crystal & space group & theory & remark & result \\
\hline
Ni₂WNbGe₂ & Pmn2₁ & LDA & doubtful: it includes the strain energy of another functional's geometry & energy of formation -0.35 eV/atom \\
HfNaRbTe₃ & C2/c & r2SCAN+rVV10 & - & field gradient Vzz (Rb) -2.07 ×10²¹ V/m²; field gradient's asymmetry (Rb) 0.64; quadrupole coupling size (Rb) 6.69 MHz; highest NQR line (Rb) 3.57 MHz; field gradient Vzz (Na) -0.44 ×10²¹ V/m²; field gradient's asymmetry (Na) 0.07 \\
Pu₂K₃O₅F₂ & I4/mmm & r²SCAN & - & energy of formation -2.94 eV/atom \\
ordered Cd₀.₂Hg₀.₈Te & I-4m2 & PET-MAD-S 1.6 (machine-learned potential) & - & lowest optical phonon at the zone centre (negative if imaginary) 16.70 cm⁻¹; mean lattice thermal conductivity at 300 K 1.149 W/(m K); lattice thermal conductivity across the c axis at 300 K 1.207 W/(m K); mean lattice thermal conductivity at 300 K with a single isotope of each element 1.152 W/(m K) \\
Pd₂Ni₂Zr₂HfP₄ & Pm & r²SCAN & - & permittivity at 633 nm (ε1) 6.8; permittivity at 633 nm (ε2) 22 \\
In₂Au₆Sb & P-3m1 & r²SCAN & - & mean Bader basin volume (Au) 22.2 Å³; mean Bader basin volume (In) 17.3 Å³; mean Bader basin volume (Sb) 20.4 Å³ \\
Os₃Ca₂B₅ & C2 & r²SCAN & - & mean Bader basin volume (Ca) 13.7 Å³; mean Bader basin volume (Os) 20.9 Å³; mean Bader basin volume (B) 10.0 Å³ \\
GaInSbAs(11-21) surface & P3m1 & r2SCAN+rVV10 & - & surface energy 0.49 J/m2 \\